First-principles data

r²SCAN gives Fr₂LuAgBr₆ (Fm3̄m) ([110] axis strained uniaxially by +0.75%) a density of 5.668 g/cm³, a mean distance to the nearest neighbour of 2.997 Å, a shortest distance from Ag to its first shell of neighbours of 2.854 Å, a longest distance from Ag to its first shell of neighbours of 2.881 Å and a mean transverse strain of -0.246 %.
GGA-PBEsol predicts that YScCu₄ (C2/m) has a lowest optical phonon at the zone centre (negative if imaginary) of 93.25 cm⁻¹.
r²SCAN gives Ca₂GaRuO₆ (P2₁/c) a vibrational free energy (50 K) of 64 meV/atom, a vibrational free energy (100 K) of 63 meV/atom, a vibrational free energy (200 K) of 55 meV/atom, a vibrational free energy (298 K) of 40 meV/atom, a vibrational free energy (600 K) of -45 meV/atom and a vibrational free energy (1000 K) of -212 meV/atom.
r²SCAN+U predicts that Fe₅O₈ (P4₃2₁2) has a volume of 11.2 Å³/atom.
r²SCANh predicts that a neutral Se vacancy in K3LiMo6Se8 (P-1) has a change of the net moment by a vacancy of 0.00 μB.
HSE predicts that AgSbS (Pnma) has a calculated least direct gap of 0.86 eV.
r²SCAN predicts that YPt₄ZnAl₂ (R3̄m) has a volume of 16.8 Å³/atom.
r²SCAN+rVV10 predicts that BaSe₃S₄ (P3) has a volume of 27.8 Å³/atom.